DFT results

Formula; Space group; Method; Remark; Result
AuIrLa₂; Pbcm, orthorhombic; r²SCAN; -; volume of the unit cell (Z = 4) 417.1 Å³
Ag₃Ge; Pm3̄m, cubic; r²SCAN; -; "conventional cell volume 69.41 Å³; number of atoms in the cell 4; volume per atom 17.35 Å³"
BaNbO₆ScSr; R3, rhombohedral; HSE06; -; "cell volume (hexagonal axes, 30 atoms) 405.3 Å³; volume per atom 13.51 Å³"
AgCu₄O₈Zn; Cm, monoclinic; r²SCAN; -; "unit cell volume 295.4 Å³; number of atoms in the cell 28; volume per atom 10.55 Å³"
LaPtAgSn2; P4/nmm; r²SCAN; -; "cell volume V (10 atoms) 235.5 Å³; volume per atom 23.55 Å³"
Mg₂NiO₃; Immm, orthorhombic; rigid-ion Morse (force field); -; "unit cell volume (12 atoms) 113.0 Å³; volume per atom 9.413 Å³"
BaO₆Pb₂Sr; Imm2, orthorhombic; MACE-MPA-0 (machine-learned potential); -; "conventional cell volume 317.9 Å³; number of formula units Z 2"
GaO; Immm, orthorhombic; GFN1-xTB (tight binding); doubtful: it relaxed to a cell whose proportions differ from the given one's by over 8%; "unit cell volume 116.4 Å³; number of formula units Z 4"
ZrCrCN; P3m1; PBEsol; -; "unit cell volume 42.59 Å³; number of atoms in the cell 4"
Si₃U; Pm3̄m, cubic; r²SCAN; -; unit cell volume (4 atoms) 65.24 Å³
PdPtZn₂; P4/mmm, tetragonal; PBE; -; "cell volume (4 atoms) 57.99 Å³; volume per atom 14.50 Å³"
A15 Nb₃Os; -; PET-OMAD-S (machine-learned potential); -; "unit cell volume (Z = 2) 134.0 Å³; volume per atom 16.75 Å³"
AgAl₇; R3̄m, rhombohedral; PBEsol; -; conventional cell volume (hexagonal axes, Z = 3) 388.9 Å³
BiSe₃Si; R3̄, rhombohedral; r²SCAN+rVV10; -; unit cell volume (hexagonal axes, 30 atoms) 822.0 Å³
AcIClF; R3m; r²SCAN+rVV10; -; unit cell volume (hexagonal axes, Z = 3) 351.7 Å³
Nb₅Pb; Cmmm, orthorhombic; r²SCAN; -; cell volume (Z = 2) 226.5 Å³
rock-salt LaSb; Fm-3m; PBE+D3(BJ); -; cell volume V (Z = 4) 269.7 Å³
GeSi₅Sn₄; Imm2, orthorhombic; optB88-vdW; -; "unit-cell volume 537.0 Å³; number of formula units Z 2"
ClCs₂F₅NaSb; I4mm, tetragonal; PBEsol; -; "volume of the unit cell 416.0 Å³; number of atoms in the cell 20"
Ag₅Ba₂LaSSe₅; Cm, monoclinic; PBEsol; -; "volume of the unit cell (28 atoms) 694.6 Å³; volume per atom 24.81 Å³"
CdGa₂Sc₄Zn; P4/mmm, tetragonal; r²SCAN; -; "unit cell volume 155.2 Å³; number of formula units Z 1"
O₆Sc₂SnSr; R32, rhombohedral; rigid-ion Morse (force field); -; volume of the conventional unit cell (hexagonal axes, 30 atoms) 384.0 Å³
Si₄Tb₂Ti₃; P4₁2₁2, tetragonal; r²SCAN; -; "volume of the unit cell (Z = 4) 646.9 Å³; volume per atom 17.97 Å³"
Au2InSn2Sb; P-4m2; HISS; -; cell volume V (6 atoms) 149.9 Å³